Computed values

Task: estimate the r²SCAN result for tetragonal intermetallic V$_{8}$Ni (I4/mmm).
Answer: energy above the convex hull 4 meV atom⁻¹, atomization energy per atom 4.74 eV atom⁻¹, Fermi-level density of states 0.90 per eV per atom, band value of the electronic specific heat coefficient 18.99 mJ/(mol K²) and ρ 6.68 g/cm3

Q: What does r²SCAN give for orthorhombic Sc$_{4}$GeSe$_{2}$ (Cmcm)?
A: The energy above the convex hull is 80 meV atom⁻¹, the atomization energy per atom is 4.90 eV atom⁻¹, the Fermi-level density of states is 0.65 per eV per atom, the band value of the electronic specific heat coefficient is 10.78 mJ/(mol K²) and the ρ is 4.59 g/cm3.

Q: What does r²SCAN give for monoclinic HfZrTiNi$_{2}$Pd$_{2}$As$_{4}$ (Pm)?
A: The energy above the convex hull is 16 meV atom⁻¹, the atomization energy per atom is 4.98 eV atom⁻¹, the Fermi-level density of states is 0.18 per eV per atom, the band value of the electronic specific heat coefficient is 4.6 mJ/(mol K²), the ρ is 8.60 g/cm3 and the formation energy per atom including spin-orbit coupling is -0.825 eV atom⁻¹.

Task: estimate the r²SCAN result for hexagonal Hf$_{4}$SiC$_{2}$As (P-6m2).
Answer: energy above the convex hull 87 meV atom⁻¹, atomization energy per atom 6.99 eV atom⁻¹, Fermi-level density of states 0.31 per eV per atom, band value of the electronic specific heat coefficient 5.92 mJ/(mol K²), ρ 11.15 g/cm3 and formation energy per atom including spin-orbit coupling -0.963 eV atom⁻¹

Q: What does r²SCAN give for Pd2GeAs (Pmc21)?
A: The energy above the convex hull is 82 meV atom⁻¹, the atomization energy per atom is 4.09 eV atom⁻¹, the Fermi-level density of states is 0.43 per eV per atom, the band value of the electronic specific heat coefficient is 4.04 mJ/(mol K²) and the ρ is 8.97 g/cm3.

Task: estimate the r²SCAN result for monoclinic intermetallic Mg$_{3}$In$_{4}$Bi (C2/m).
Answer: energy above the convex hull 93 meV atom⁻¹, atomization energy per atom 2.20 eV atom⁻¹, Fermi-level density of states 0.43 per eV per atom, band value of the electronic specific heat coefficient 8.16 mJ/(mol K²), ρ 6.25 g/cm3 and formation energy per atom including spin-orbit coupling -0.063 eV atom⁻¹

Task: estimate the r²SCAN result for orthorhombic intermetallic PdCu$_{2}$Au (Pmmn).
Answer: energy above the convex hull 13 meV atom⁻¹, atomization energy per atom 3.95 eV atom⁻¹, Fermi-level density of states 0.27 per eV per atom, band value of the electronic specific heat coefficient 2.56 mJ/(mol K²), ρ 12.93 g/cm3 and formation energy per atom including spin-orbit coupling -0.134 eV atom⁻¹

Task: estimate the r²SCAN result for Sc2NiAg (Fm-3m).
Answer: energy above the convex hull 58 meV atom⁻¹, atomization energy per atom 4.20 eV atom⁻¹, Fermi-level density of states 0.74 per eV per atom, band value of the electronic specific heat coefficient 6.96 mJ/(mol K²) and ρ 5.99 g/cm3